Calculated properties

NaBaNbSe4 [P21/m, #11] by r2SCAN+rVV10 → average Bader volume of Na 10.4 Å3, average Bader volume of Ba 27.9 Å3, average Bader volume of Nb 15.4 Å3, average Bader volume of Se 39.0 Å3
Ba2CaIrO6 [Fm-3m] by DFT-r2SCAN → average Bader volume of Ba 22.9 Å3, average Bader volume of Ca 10.6 Å3, average Bader volume of Ir 10.2 Å3, average Bader volume of O 13.3 Å3
SrGd2PdO5 [P4/mbm, #127] by DFT-r2SCAN → average Bader volume of Sr 17.3 Å3, average Bader volume of Gd 13.6 Å3, average Bader volume of Pd 16.4 Å3, average Bader volume of O 12.7 Å3
NiFe3Cr2(PO4)6 [P1, #1] by r2SCAN+U → average Bader volume of Ni 8.0 Å3, average Bader volume of Fe 7.5 Å3, average Bader volume of Cr 8.7 Å3, average Bader volume of P 2.8 Å3, average Bader volume of O 14.6 Å3
Cs3NaPt2(CN)8·3H2O [C2/c, #15] by r2SCAN+rVV10 → average Bader volume of Cs 36.0 Å3, average Bader volume of Na 8.5 Å3, average Bader volume of Pt 20.6 Å3, average Bader volume of C 10.8 Å3, average Bader volume of O 20.1 Å3, average Bader volume of N 20.8 Å3
Cs3CeBi2S6 [C2/m] by r2SCAN+rVV10 → average Bader volume of Cs 36.3 Å3, average Bader volume of Ce 20.8 Å3, average Bader volume of Bi 22.6 Å3, average Bader volume of S 32.0 Å3
SrLa4Cr5O15 [C2/m, #12] by r2SCAN+U → average Bader volume of Sr 15.5 Å3, average Bader volume of La 17.3 Å3, average Bader volume of Cr 6.9 Å3, average Bader volume of O 11.3 Å3
HfV2Ni4As4 [Pm] by DFT-r2SCAN → average Bader volume of Hf 13.0 Å3, average Bader volume of V 10.7 Å3, average Bader volume of Ni 12.4 Å3, average Bader volume of As 19.1 Å3
Mg2Pd3Si2 [R3m, #160] by DFT-r2SCAN → average Bader volume of Mg 5.5 Å3, average Bader volume of Pd 20.6 Å3, average Bader volume of Si 18.3 Å3
C7H7CuNO6 [C2/c, #15] by r2SCAN+rVV10 → average Bader volume of N 12.2 Å3, average Bader volume of H 3.0 Å3, average Bader volume of Cu 9.5 Å3, average Bader volume of C 7.9 Å3, average Bader volume of O 15.8 Å3
Ba2BiHfO6 [I4/m, #87] by DFT-r2SCAN → average Bader volume of Ba 23.1 Å3, average Bader volume of Bi 14.6 Å3, average Bader volume of Hf 9.8 Å3, average Bader volume of O 14.2 Å3
LaCu9Ag2 [R-3m, #166] by DFT-r2SCAN → average Bader volume of La 19.7 Å3, average Bader volume of Cu 13.0 Å3, average Bader volume of Ag 17.9 Å3
NbMo8 [I4/mmm, #139] by DFT-r2SCAN → average Bader volume of Nb 14.4 Å3, average Bader volume of Mo 16.1 Å3
CaP (calcium monophosphide) [P-62m, #189] by DFT-r2SCAN → average Bader volume of Ca 14.4 Å3, average Bader volume of P 33.8 Å3
CsZn2InCl6 [C2/c] by r2SCAN+rVV10 → average Bader volume of Cs 38.1 Å3, average Bader volume of Zn 12.6 Å3, average Bader volume of In 30.4 Å3, average Bader volume of Cl 31.8 Å3
BaAg2AlS4 [I222] by DFT-r2SCAN → average Bader volume of Ag 20.6 Å3, average Bader volume of Ba 25.3 Å3, average Bader volume of Al 5.1 Å3, average Bader volume of S 27.9 Å3
MgCuAu2 [Fm-3m, #225] by DFT-r2SCAN → average Bader volume of Mg 5.3 Å3, average Bader volume of Cu 12.2 Å3, average Bader volume of Au 22.9 Å3
SrCeCuSeS2 [Cmcm] by DFT-r2SCAN → average Bader volume of Sr 19.7 Å3, average Bader volume of Ce 20.2 Å3, average Bader volume of Cu 14.2 Å3, average Bader volume of Se 32.2 Å3, average Bader volume of S 31.3 Å3
CeRuAl [Pnma, #62] by DFT-r2SCAN → average Bader volume of Ce 20.0 Å3, average Bader volume of Ru 27.3 Å3, average Bader volume of Al 10.9 Å3
NiCuZn2 [Pmmn, #59] by DFT-r2SCAN → average Bader volume of Ni 12.5 Å3, average Bader volume of Cu 12.0 Å3, average Bader volume of Zn 11.7 Å3
EuBi2 [I41/amd, #141] by r2SCAN+rVV10 → average Bader volume of Eu 21.6 Å3, average Bader volume of Bi 36.1 Å3
C14H14N4O6 [P-1, #2] by r2SCAN+rVV10 → average Bader volume of C 8.3 Å3, average Bader volume of H 3.8 Å3, average Bader volume of O 16.5 Å3, average Bader volume of N 14.3 Å3
FePSe [P21/c, #14] by DFT-r2SCAN → average Bader volume of Fe 9.9 Å3, average Bader volume of P 15.6 Å3, average Bader volume of Se 17.8 Å3
V5Re4 [I4/mmm, #139] by DFT-r2SCAN → average Bader volume of V 10.4 Å3, average Bader volume of Re 18.0 Å3
Ca2Pt3ZnGa4 [P-4m2] by DFT-r2SCAN → average Bader volume of Ca 13.7 Å3, average Bader volume of Pt 26.9 Å3, average Bader volume of Zn 16.1 Å3, average Bader volume of Ga 15.8 Å3
Tl5CeSe4 [C2/m, #12] by r2SCAN+rVV10 → average Bader volume of Tl 31.4 Å3, average Bader volume of Ce 21.3 Å3, average Bader volume of Se 33.3 Å3
C16H14Cl2Mo2N6O5 [P-1] by r2SCAN+rVV10 → average Bader volume of Mo 9.7 Å3, average Bader volume of C 10.6 Å3, average Bader volume of O 18.1 Å3, average Bader volume of N 12.4 Å3, average Bader volume of H 5.7 Å3, average Bader volume of Cl 32.1 Å3
SrAg2AlS4 [I222, #23] by DFT-r2SCAN → average Bader volume of Ag 19.8 Å3, average Bader volume of Sr 18.8 Å3, average Bader volume of Al 5.0 Å3, average Bader volume of S 27.5 Å3
Mg2Pd3Au3 [Pmmm, #47] by DFT-r2SCAN → average Bader volume of Mg 5.5 Å3, average Bader volume of Pd 18.5 Å3, average Bader volume of Au 20.7 Å3
Ba2Pd3CuSb4 [P-4m2, #115] by DFT-r2SCAN → average Bader volume of Ba 26.0 Å3, average Bader volume of Pd 22.3 Å3, average Bader volume of Cu 16.9 Å3, average Bader volume of Sb 27.0 Å3
Na3Ag4F8 [C2/m] by DFT-r2SCAN → average Bader volume of Na 8.2 Å3, average Bader volume of Ag 17.5 Å3, average Bader volume of F 14.8 Å3
α-trimagnesium dibismuthide [P-3m1, #164] by r2SCAN+rVV10 → average Bader volume of Mg 8.2 Å3, average Bader volume of Bi 56.7 Å3